First-principles data

Crystal; Symmetry; Theory; Remark; Result
Ta-Sn compound TaSn; Imm2; r2SCAN; -; volume of the conventional unit cell (44 atoms) 897.2 Å³
Cr-Pd-Cu compound Cr₂PdCu; P4/mmm; r2SCAN; -; volume of the unit cell (4 atoms) 55.65 Å³
SrCuAsF; P4/nmm; r2SCAN; -; "volume of the conventional unit cell 145.4 Å³; number of formula units Z 2; volume per atom 18.18 Å³"
sodium thallium calcium sulfide (NaTlCa₂S₄); Cmmm; r2SCAN+rVV10; -; "unit cell volume (16 atoms) 359.0 Å³; volume per atom 22.44 Å³"
iron chloride (FeCl₂); P4₂/mnm; PBE; not the ground state; unit cell volume (6 atoms) 126.5 Å³
CaMg2As2; P-3m1; PET-MAD-S 1.6 (machine-learned potential); -; "volume of the conventional unit cell 116.6 Å³; number of atoms in the cell 5; volume per atom 23.32 Å³"
potassium indium oxide (KInO₂); R3m; PBEsol; -; "cell volume (hexagonal axes) 172.9 Å³; number of atoms in the cell 12"
Ti-Ir-Al compound TiIr₂Al₅; I4/mmm; BEEF-vdW; -; "volume of the unit cell 242.7 Å³; number of formula units Z 2"
lithium titanium oxide (Li₃Ti₄O₉); Amm2; r2SCAN; -; "cell volume 326.7 Å³; number of formula units Z 2"
calcium magnesium germanide (CaMg₄Ge₃); P4/mmm; vdW-DF-C09; -; "cell volume 176.1 Å³; number of formula units Z 1"
1H-CaAlSi; -; PBE+rVV10L; -; "volume of the conventional unit cell 66.40 Å³; number of atoms in the cell 3"
barium zinc fluoride (BaZnF₄); Pnma; r2SCAN; -; "unit cell volume 354.2 Å³; number of atoms in the cell 24"
Cu-Ga compound CuGa; R3̄m; r2SCAN+rVV10; -; "unit cell volume (hexagonal axes, 12 atoms) 173.5 Å³; volume per atom 14.46 Å³"
Mg-Zr-Ir-Ga compound MgZrIrGa; F4̄3m; SG4; -; unit cell volume (16 atoms) 258.8 Å³
Y-Mn-Ga compound YMnGa; P6̄2m; r2SCAN; -; "volume of the conventional unit cell 185.2 Å³; number of formula units Z 3"
Li₅Ni₂(PO₄)₃; P1̄; r2SCAN+U; -; "cell volume V (Z = 2) 458.5 Å³; volume per atom 10.42 Å³"
AgCuS; Cmcm; r2SCAN; -; "volume of the conventional unit cell 220.0 Å³; number of formula units Z 4"
GdCu4Au; F-43m; r2SCAN; -; "unit cell volume 357.4 Å³; number of formula units Z 4; volume per atom 14.89 Å³"
Ni-Cu-Au compound Ni₅Cu₂Au₂; Immm; PBEsol; -; unit cell volume (18 atoms) 217.7 Å³
ferroelectric LiNbO3; R3c; LDA; -; "conventional cell volume (hexagonal axes) 305.0 Å³; number of formula units Z 6"
ZnIBr; I4̄2d; r2SCAN; -; "cell volume V 3123 Å³; number of atoms in the cell 48; volume per atom 65.06 Å³"
strontium lutetium oxide (Sr₂Lu₂O₅); Cmc2₁; r2SCAN; -; "volume of the conventional unit cell 538.9 Å³; number of formula units Z 4; volume per atom 14.97 Å³"
La₂Y₂TeSe₃At₄; Cm; PET-MAD-S 1.6+D3(BJ) (machine-learned potential); -; "conventional cell volume 896.5 Å³; number of atoms in the cell 24"
Ta₂Nb₂CN; P3m1; r2SCAN+SOC; -; conventional cell volume (Z = 1) 82.32 Å³